First-principles data

When the $\mathrm{v_{O}}$ defect in monoclinic BaV$_2$TeO$_8$ in P2$_1$/c (site 4e at 0.37 0.54 0.95, in the growth that favours it most) is calculated with r²SCAN with HSE06 band edges (remark: further charges may be stable), the formation energy with Fermi level in mid gap is 0.94 eV.
When triclinic K$_4$SnSiSe$_6$ in P1 is calculated with r²SCAN+rVV10, the electron mass (at 6° from c) is 0.81 m_e, the electron mass (at 3° from [1−10]) is 2.3 m_e and the electron mass (at 16° from [110]) is 2.6 m_e.
When monoclinic TlSbO$_2$ in C2/c is calculated with HSE06, the calculated layer band gap is 3.81 eV.
When triclinic C$_4$H$_{11}$B$_{10}$ClNO$_3$Re in P1 is calculated with r²SCAN+rVV10, the energy above hull is 498 meV/atom, the cohesive energy is 4.84 eV/atom, the density is 2.27 g/cm³ and the formation energy with spin-orbit coupling is -0.245 eV/atom.
We ran r2SCAN on cubic Ba$_2$MgNbO$_6$ in Fm$\bar{3}$m and found that its absorption of a small sphere in water (400 to 700 nm) is 0.71 μm²/μm³ and its absorption of a small sphere in water (700 to 1350 nm) is 8.9 μm²/μm³.
When the 193Ir Mössbauer spectrum of La6Ir3Pt in P21/m is calculated with r2SCAN, the mean isomer shift against Ir metal is 3.51 mm/s.
We ran r2SCAN on TiIr2 in C2/m and found that its absorption of a small sphere in water (400 to 700 nm) is 6.9 μm²/μm³ and its absorption of a small sphere in water (700 to 1350 nm) is 3.2 μm²/μm³.
When KClO3 phase II in R3m is calculated with DD-RSH-CAM, the calculated excess of the least direct gap over the band gap by DD-RSH-CAM is 0.00 eV.